Within GGA-PBEsol, K2Cd2STeSe in Cm (+1.5% biaxial strain in the (001) plane) is found to have a calculated band gap of 1.31 eV.
TiSnS2 in P63/mmc, hexagonal was studied in HSE, where its calculated band gap equals 0.00 eV.
Within r²SCAN, Mg2TiTaN4 in P2/m, monoclinic is found to have a calculated band gap of 0.00 eV.
Within HSE, LiCaBrCl2 in P21/m is found to have a calculated band gap of 6.41 eV.
Within r2SCAN+D3(BJ), CaZnO2 in P3121, trigonal is found to have a calculated band gap of 2.97 eV.
TiSnO4 in I41md, tetragonal was studied in HSE, where its calculated band gap equals 3.44 eV.
Ag7ScF12 in R-3, rhombohedral was studied in HSE, where its calculated band gap equals 0.00 eV.
HgF in I4/mmm, tetragonal was studied in B3LYP, where its calculated band gap equals 3.39 eV.
Within CAM-B3LYP, Cd2Sn2PSb3 in C2 (-2.4% biaxial strain in the (001) plane) is found to have a calculated band gap of 2.35 eV.
Within r²SCAN, Hf3Al2 in P42/mnm, tetragonal is found to have a calculated band gap of 0.00 eV.
Within HSEsol, Ag13In7Ga7IO28 in P3, trigonal is found to have a calculated band gap of 1.59 eV.
Within r2SCAN+rVV10, SrCaY2Te4 in P2/m is found to have a calculated band gap of 0.00 eV.
Mg2CoN2 in C2/m, monoclinic was studied in HSE, where its calculated band gap equals 2.22 eV.
Na2PdS2 in Cmc21, orthorhombic was studied in PBE0, where its calculated band gap equals 2.76 eV.
In the lab, La2O3 (P-3m1) shows a band gap of 5.4 eV. hexagonal La2O3 in P-3m1, trigonal was studied in HSE, where its calculated band gap equals 5.28 eV.
Ba2Y2Mn4O11 in Cmmm, orthorhombic was studied in HSE, where its calculated band gap equals 2.82 eV.
Within r²SCAN, ScMg3 in P4/mmm, tetragonal is found to have a calculated band gap of 0.00 eV.
In2GeS in I-42d, tetragonal was studied in HSE, where its calculated band gap equals 0.69 eV.
Within HSE, C15H12F2N4O in P-1 is found to have a calculated band gap of 3.49 eV.
The (100) surface of TaCo3 in I4/mmm (9.0 Å film) was studied in HSE12s, where its calculated band gap equals 0.00 eV.
Within HSE06+D3(BJ), As4Se2S3 in C2/c, monoclinic (-1.2% axial strain in the [100] direction) is found to have a calculated band gap of 1.35 eV.
Within HSE, Rb3Ac3PuS8 in R-3m, rhombohedral is found to have a calculated band gap of 2.02 eV.
Mg2NiO3 in Immm, orthorhombic was studied in HSE, where its calculated band gap equals 5.25 eV.
Within HISS, a (11-20) film of KIrF6 (about 8 Å thick (on the ordered crystal's own axes), with Br for the outermost F) (remark: doubtful: the cells may be in different spin or electronic states, so their differences needn't come from the stated change) is found to have a calculated band gap of 0.99 eV.
CTe2 in P42/mnm was studied in vdW-DF-cx, where its calculated band gap equals 0.38 eV.
Within HSE12s, Sn3S2Se in P4/mmm, tetragonal (in the Pb3S2Se lattice) is found to have a calculated band gap of 0.00 eV.
Within r²SCAN, Sc3Ag4Ge2 in P-62m is found to have a calculated band gap of 0.00 eV.
GeIBr in P3m1, trigonal was studied in HSE, where its calculated band gap equals 2.81 eV.
C15H16N2O5 in P21, monoclinic was studied in r2SCAN+rVV10, where its calculated band gap equals 2.83 eV.
Within HSE, SrS2O6 in R-3m, rhombohedral is found to have a calculated band gap of 6.48 eV.
orthorhombic BaI2 in Pnma was studied in BLYP, where its calculated band gap equals 3.75 eV.
When GaP0.75As0.25 (alloy, F-43m) is measured, the band gap is 2.12 eV (300 K, indirect, single-crystal epitaxial film, optical measurement). Ga4AsP3 in Amm2, orthorhombic was studied in HSE, where its calculated band gap equals 2.01 eV.